Simulation summary

DFT (r2SCAN) gives Na3Zn2RuO6 (sodium zinc ruthenium oxide) [C2/m, no. 12] a distance to the convex hull of 18 meV atom⁻¹, an E_coh per atom of 4.05 eV per atom and a D_calc of 5.09 g/cm^3. r2SCAN+U gives V2O3 [C2/c] a distance to the convex hull of 0.0 meV atom⁻¹ and a D_calc of 4.91 g/cm^3. Experimentally, V2O3 (corundum, R-3c) has a density of 4.843 g/cm³. r2SCAN+rVV10 predicts that La3YSe6 [R-3] has a distance to the convex hull of 79 meV atom⁻¹, an E_coh per atom of 5.57 eV per atom and a D_calc of 5.03 g/cm^3. DFT (r2SCAN) predicts that lanthanum(III) fluoride [P6_3cm, no. 185] has a distance to the convex hull of 0.0 meV atom⁻¹, an E_coh per atom of 6.15 eV per atom and a D_calc of 5.95 g/cm^3. Measurements on LaF3 (LaF3 type, P-3c1) find a density of 5.93 g/cm³ (X-ray density from lattice constants, X-ray diffraction). Measurements on LaF3 (P-3c1) find a cohesive energy of 6.13 eV per atom (heats of formation). r2SCAN+U gives TiFe3Bi3BaO12 [R3, no. 146] a distance to the convex hull of 20 meV atom⁻¹, a D_calc of 7.64 g/cm^3 and a ΔHf (incl. SOC) of -1.918 eV per atom. r2SCAN+rVV10 predicts that the Ca-Bi compound Ca2Bi [I4/mmm, no. 139] has a distance to the convex hull of 0.0 meV atom⁻¹, an E_coh per atom of 3.26 eV per atom, a D_calc of 4.91 g/cm^3 and a ΔHf (incl. SOC) of -0.912 eV per atom. r2SCAN+rVV10 gives C22H32N4O4 [P-1] a distance to the convex hull of 117 meV atom⁻¹, an E_coh per atom of 4.68 eV per atom and a D_calc of 1.33 g/cm^3. r2SCAN+rVV10 predicts that Ag2HgF6 [P-1] has a distance to the convex hull of 51 meV atom⁻¹, an E_coh per atom of 2.78 eV per atom, a D_calc of 6.83 g/cm^3 and a ΔHf (incl. SOC) of -1.395 eV per atom. r2SCAN+U gives IrCuAsO6 [C2/c, no. 15] a distance to the convex hull of 73 meV atom⁻¹, a D_calc of 7.50 g/cm^3 and a ΔHf (incl. SOC) of -1.029 eV per atom. DFT (r2SCAN) predicts that AgInS2O8 [C2/m, no. 12] has a distance to the convex hull of 4 meV atom⁻¹, an E_coh per atom of 4.24 eV per atom and a D_calc of 4.24 g/cm^3. DFT (r2SCAN) predicts that PuRbO3Cl [P2_1/m, no. 11] has a distance to the convex hull of 5 meV atom⁻¹, an E_coh per atom of 4.83 eV per atom, a D_calc of 5.46 g/cm^3 and a ΔHf (incl. SOC) of -2.591 eV per atom. r2SCAN+U+rVV10 gives Pb2Mn3O8 [C2/m] a distance to the convex hull of 0.0 meV atom⁻¹, a D_calc of 6.96 g/cm^3 and a ΔHf (incl. SOC) of -1.679 eV per atom. DFT (r2SCAN) predicts that clinocervantite (antimony dioxide) has a distance to the convex hull of 0.0 meV atom⁻¹, an E_coh per atom of 4.24 eV per atom, a D_calc of 6.61 g/cm^3 and a ΔHf (incl. SOC) of -1.485 eV per atom. When Sb2O4 (phase not stated) is measured, the cohesive energy is 4.1853 eV per atom (0 K), the density is 6.641 g/cm³ (powder, specific gravity, heated at 740-830 C for 21 h) and the formation enthalpy is -907.5 kJ/mol (298 K). DFT (r2SCAN) gives Gd2H4S [R-3m, no. 166] a distance to the convex hull of 0.0 meV atom⁻¹, an E_coh per atom of 4.06 eV per atom and a D_calc of 6.73 g/cm^3. r2SCAN+U+rVV10 gives CoTcCl6 (cobalt technetium chloride) [C2/m, no. 12] a distance to the convex hull of 26 meV atom⁻¹ and a D_calc of 3.18 g/cm^3. r2SCAN+U gives CaCuMg6O8 [P4/mmm] a distance to the convex hull of 92 meV atom⁻¹ and a D_calc of 3.92 g/cm^3.